First-principles data

When the 119Sn Mössbauer spectrum of tetragonal Pt₇SnP₂ (I4/mmm, #139) is calculated with r2SCAN, the Sn Mössbauer isomer shift with respect to CaSnO₃ or SnO₂ is 1.46 mm/s, the electric quadrupole splitting at the tin nucleus is -0.49 mm/s, the main component Vzz of the EFG tensor at Sn is 5.96 ×10²¹ V/m² and the asymmetry parameter η of the Sn EFG tensor is 0.00. We ran r2SCAN+rVV10 on the 119Sn Mössbauer spectrum of triclinic C₈H₁₂Cl₆N₆O₂Sn (P1̄, #2) and found that its Sn Mössbauer isomer shift with respect to CaSnO₃ or SnO₂ is 0.65 mm/s, its electric quadrupole splitting at the tin nucleus is -0.25 mm/s, its main component Vzz of the EFG tensor at Sn is 2.84 ×10²¹ V/m² and its asymmetry parameter η of the Sn EFG tensor is 0.69. We ran r2SCAN on the 119Sn Mössbauer spectrum of Rb4Au7Sn2 (R-3m) and found that its Sn Mössbauer isomer shift with respect to CaSnO₃ or SnO₂ is 1.80 mm/s, its electric quadrupole splitting at the tin nucleus is -0.51 mm/s, its main component Vzz of the EFG tensor at Sn is 6.13 ×10²¹ V/m² and its asymmetry parameter η of the Sn EFG tensor is 0.00. We ran r2SCAN+rVV10 on the 119Sn Mössbauer spectrum of monoclinic Y₃SnSe₂ (C2/c, #15) and found that its Sn Mössbauer isomer shift with respect to CaSnO₃ or SnO₂ is 1.87 mm/s, its electric quadrupole splitting at the tin nucleus is 0.10 mm/s, its main component Vzz of the EFG tensor at Sn is -1.15 ×10²¹ V/m² and its asymmetry parameter η of the Sn EFG tensor is 0.48. We ran r2SCAN on the 119Sn Mössbauer spectrum of hexagonal YAgSn (P6₃mc, #186) and found that its Sn Mössbauer isomer shift with respect to CaSnO₃ or SnO₂ is 1.69 mm/s, its electric quadrupole splitting at the tin nucleus is -0.50 mm/s, its main component Vzz of the EFG tensor at Sn is 6.01 ×10²¹ V/m² and its asymmetry parameter η of the Sn EFG tensor is 0.00. We ran r2SCAN+rVV10 on the 119Sn Mössbauer spectrum of monoclinic Rb₄SnO₃ (Cc, #9) and found that its Sn Mössbauer isomer shift with respect to CaSnO₃ or SnO₂ is 1.60 mm/s, its electric quadrupole splitting at the tin nucleus is 1.22 mm/s, its main component Vzz of the EFG tensor at Sn is -14.5 ×10²¹ V/m² and its asymmetry parameter η of the Sn EFG tensor is 0.25. When the 119Sn Mössbauer spectrum of monoclinic SnSbS₂Br (P2₁/m, #11) is calculated with r2SCAN+rVV10, the Sn Mössbauer isomer shift with respect to CaSnO₃ or SnO₂ is 3.24 mm/s, the electric quadrupole splitting at the tin nucleus is 1.63 mm/s, the main component Vzz of the EFG tensor at Sn is -18.7 ×10²¹ V/m² and the asymmetry parameter η of the Sn EFG tensor is 0.56. We ran r2SCAN on the 119Sn Mössbauer spectrum of Y3Ir2PdSn3 (P-62m) and found that its Sn Mössbauer isomer shift with respect to CaSnO₃ or SnO₂ is 1.69 mm/s, its electric quadrupole splitting at the tin nucleus is 0.92 mm/s, its main component Vzz of the EFG tensor at Sn is -11.1 ×10²¹ V/m² and its asymmetry parameter η of the Sn EFG tensor is 0.11.